Pd5CuAl6 (space group Cmmm) by DFT (r2SCAN) -> C11 267 GPa, C12 79.4 GPa, C13 148 GPa, C22 270 GPa, C23 146 GPa, C33 203 GPa
ErMg(100)/YAG(100) by r2SCAN+rVV10 -> minimum atom–atom distance between film and substrate 2.09 Å, interfacial dipole energy 0.465 eV
LiNbO3-type zinc metatitanate, +3.6% uniaxial strain along [0001], other dimensions held by hybrid DFT (HSE06) -> calculated band gap Eg 4.64 eV; vs expt.: unstrained ZnTiO3 (R-3): band gap 3.1 eV
CaCo₂La₂ (space group #65) by r2SCAN + spin-orbit coupling -> Ca orbital moment for magnetization along the a axis 0.000 μ_B, Co orbital moment for magnetization along the a axis 0.062 μ_B, orbital moment per Ca atom (M ∥ c) 0.002 μ_B, orbital moment per Co atom (M ∥ c) 0.061 μ_B
N-melilite (N₄O₃Si₃Y₂), neutral vacancy on the Y sublattice, Y-rich by DFT (r2SCAN) -> unrelaxed formation energy E_f 12.60 eV, change in net magnetisation 3 μ_B
nickel aluminate (space group #62) by r2SCAN+U -> compression modulus 175 GPa
V(BF4)2 (space group C2/c) by r2SCAN+U -> Curie–Weiss temperature 0.26 K
I4/mcm Ta2B(101) on R-3m B(10-11) by r2SCAN+rVV10 with HSE06 band edges (remark: this method failed a lab check: a barrier's change between two metals on one substrate) -> electron barrier height 1.15 eV, hole barrier height 0.905 eV
BiScSe₃(102̄) (space group #11), outermost layer Se, subsurface Se and Sc, from the bulk band edges by r2SCAN+rVV10 -> surface electron affinity χ 4.18 eV
W3Se2S4 (space group P3m1) by hybrid DFT (HSE06) -> ion-clamped dielectric constant 10.2, optical refractive index 3.20, birefringence δ 1.389, below-gap reflectance 0.274, αe 31.6 Å³ per formula unit
AlBaCu (space group #129) by r2SCAN+rVV10 -> volume 28.7 Å3/atom
Au₃LiNa₂ (space group #194) by DFT (r2SCAN) -> N(EF) including spin-orbit coupling 0.26 per eV per atom